{"compound": "Zn₂TiO₄ (dizinc titanate)", "space_group": "Fd3̄m", "system": "lattice parameters set to Zn₂HfO₄ values", "method": "r2SCAN+rVV10", "computed bandgap energy [eV]": 3.7, "measured": "unstrained Zn2TiO4 (cubic inverse spinel, Fd-3m): optical gap = 3.44 eV (direct Tauc plot, phase assigned within multiphase powder, diffuse reflectance Tauc plot)"}
{"compound": "Mn1 Te4 Ti1", "space_group": "P2/m", "method": "r2SCAN+rVV10", "abs(m_spin) on Mn (SOC) [μ_B]": 3.69, "abs(m_spin) on Ti (SOC) [μ_B]": 0.17, "total spin magnetization with SOC [μB per formula unit]": 3.42}
{"compound": "CaRhIn", "space_group": "P-62m", "method": "r2SCAN meta-GGA", "real part of the dielectric constant at a wavelength of 633 nm": -6.7, "ε″(633 nm)": 20}
{"compound": "C₁₈H₁₄BrNO", "space_group": "P2₁", "method": "r2SCAN+rVV10", "E_form [eV per atom]": -0.1}
{"compound": "C₁₂H₁₀CuN₂O₆", "space_group": "Cc", "method": "r2SCAN+rVV10", "conduction-band density-of-states effective mass [m_0]": 11, "conduction-band effective DOS at 300 K [cm⁻³]": 9e+20, "energy difference from the first conduction band to the next with the same spin [eV]": 1.40, "effective mass of holes [m_0]": 2.3, "density-of-states mass m_d* for holes [m_0]": 4.7, "300 K effective density of valence-band states N_V [cm⁻³]": 2.6e+20}
{"compound": "Ca3 Ga1 N3", "space_group": "P4/mmm", "method": "rev-vdW-DF2", "lowest optical phonon frequency at Γ (imaginary shown as negative) [1/cm]": 99.92}
{"compound": "SiH₃F (monofluorosilane)", "space_group": "P2₁/c", "system": "+2.25% [001]/[010] shear strain", "method": "HSE06+BSE", "electron–hole binding energy of the lowest direct excitonic state [eV]": 2.455, "photon energy of the first optically allowed exciton resonance [eV]": 5.285, "RI at 589 nm (incl. excitons)": 1.596}
{"compound": "Ga2TiO5", "space_group": "P21", "method": "r2SCAN meta-GGA", "band-gap shift per unit pressure [meV/GPa]": 13.1, "computed ∂E_g/∂(ln V) [eV]": -2.57, "computed slope of the minimum direct gap vs. ln(V/V_0) [eV]": -2.57, "bulk modulus of elasticity [GPa]": 197}
{"compound": "BaLa2PtO5", "space_group": "P4/mbm", "system": "Mg on La's site", "method": "r2SCAN with HSE06 band edges", "remark": "further charges may be stable", "unpaired electron number in the q = 0 state": 1, "unpaired electron number in the q = -1 state": 0.00}
{"compound": "Pr2NiO4", "space_group": "I4/mmm", "method": "r2SCAN+U shifted to the HSE06 gap", "remark": "4f levels left out", "computed onset energy in excess of the band gap E_g [eV]": 1.84, "absorption threshold for vertical transitions at α = 10 μm⁻¹ [eV]": 5.24, "direct contribution to the absorption coefficient at 589 nm [per μm]": 0.00, "ideal solar cell efficiency for a 0.5 μm thick absorber with direct absorption only [%]": 0.1}
{"compound": "vacancy-ordered double perovskite Cs2SnCl6", "space_group": "Fm-3m", "method": "r2SCAN+rVV10 shifted to the HSE06 gap", "RI (long-wavelength limit)": 1.75, "ε_inf": 3.05, "n at 589 nm": 1.77, "constringence": 37, "absorption threshold for vertical transitions at α = 1 μm⁻¹ [eV]": 4.31, "computed onset energy in excess of the band gap E_g [eV]": 0.36, "measured": "refractive index = 1.672 (cubic, at 589 nm)"}
{"compound": "At2 Sn1", "system": "sheet, bilayer, parallel stacking, At over Sn", "method": "rVV10", "conduction band minimum below the vacuum level [eV]": 4.2}
{"compound": "Ni2 O6 Rb2 Te1", "space_group": "C2/m", "system": "at T = 600 K", "method": "r2SCAN+U", "lattice thermal conductivity κ_L in the a direction [W/(m·K)]": 2.1, "κ_ph ∥ b [W/(m·K)]": 2.1, "LTC along the c-axis [W/(m·K)]": 1.3}
{"compound": "ScAsO₄ (scandium orthoarsenate)", "space_group": "P2₁/c", "method": "rSCAN", "E_form [eV per atom]": -2.4}
{"compound": "As1 In3 Te3", "space_group": "Cm", "method": "HSE06 with spin–orbit coupling", "thermoelectric power of the undoped crystal at 300 K with density-of-states scattering [μV K⁻¹]": -633, "thermoelectric power of the undoped crystal at 600 K with density-of-states scattering [μV K⁻¹]": -319, "thermoelectric power of the undoped crystal at 900 K with density-of-states scattering [μV K⁻¹]": -215}
{"compound": "MgPt6Al8", "space_group": "R-3", "method": "r2SCAN meta-GGA", "C15 [GPa]": -7.6}
{"compound": "Au6 Cr2 Pd1", "space_group": "C2/m", "method": "r2SCAN meta-GGA", "bulk resistivity times mean free path along the axis where the product is largest [×10⁻¹⁶ Ω m²]": 24.1}
{"compound": "amorphous germanium-arsenic-selenium (24 at.% Ge, 39 at.% As and 37 at.% Se)", "method": "r2SCAN+rVV10", "remark": "a learned potential made the glass", "high-frequency dielectric constant": 10.2, "zero-frequency dielectric constant": 14.5}
{"compound": "Rb2Ag2PuSe4", "space_group": "C2/m", "method": "r2SCAN+rVV10 shifted to the HSE06 gap", "computed onset energy in excess of the band gap E_g [eV]": 0.40, "absorption threshold for vertical transitions at α = 10 μm⁻¹ [eV]": 1.22, "direct contribution to the absorption coefficient at 589 nm [per μm]": 6.1, "ideal solar cell efficiency for a 0.5 μm thick absorber with direct absorption only [%]": 18.8}
{"compound": "Cu3 La2 Si1", "space_group": "Pmm2", "method": "DFT (PBEsol)", "lowest optical phonon frequency at Γ (imaginary shown as negative) [1/cm]": 73.98, "electron-phonon coupling constant λ": 0.520, "electronic MFP λ_e (T = 300 K) [nm]": 4.246}
{"compound": "Ga1 Sn1 Y2", "space_group": "P2₁/m", "method": "r2SCAN meta-GGA", "DOS at the Fermi level [per eV per atom]": 0.65}
{"compound": "Cr4 Ni1", "space_group": "Fmmm", "method": "r2SCAN meta-GGA", "bulk resistivity times mean free path along the axis where the product is largest [×10⁻¹⁶ Ω m²]": 30.8}
{"compound": "NaCl-type calcium monoselenide", "system": "electrons", "method": "HSE06 with spin–orbit coupling", "thermopower at 600 K for a doping level of 1e+18 cm⁻³ [μV K⁻¹]": -577, "thermopower at 600 K for a doping level of 1e+19 cm⁻³ [μV K⁻¹]": -380, "thermopower at 600 K for a doping level of 1e+20 cm⁻³ [μV K⁻¹]": -191, "thermopower at 600 K for a doping level of 1e+21 cm⁻³ [μV K⁻¹]": -58}
{"compound": "Au2 Co1 In1 Pd1", "space_group": "P3m1", "method": "r2SCAN+rVV10", "DOS near E_F (about ±0.4 eV) [states/eV per atom]": 0.464, "largest atomic spin magnetic moment [μ_B]": 2.140}